DFT results

When the (101) surface plane of Nb8PtS20 [#12] (terminated by S over 3 S) is calculated with r²SCAN+rVV10, the surface energy γ is 0.3 J m-2. When ordered Cd0.6Hg0.4S [#160] (-2% [0001] uniaxial strain) is calculated with DFT-r2SCAN, the lowest ω_opt(Γ) (< 0 if imaginary) is 19.03 cm⁻¹. When MnPtAl [P63/mmc] is calculated with DFT-r2SCAN, the unscreened free-carrier plasma energy ħω_p is 6.47 eV, the smallest principal value of unscreened ħω_p is 6.29 eV, the energy of the lowest-lying plasmon is 17.71 eV, the quasi-static Q_LSPR (−ε1/ε2) at 633 nm is 0.25, the opaque-surface solar absorptance α_sol is 37 % and the visible transmittance T_vis at a film thickness of 10 nm is 30 %. We ran r²SCAN+rVV10 on Pt3P7 [P1] and found that its heat of formation is -0.7 eV atom⁻¹.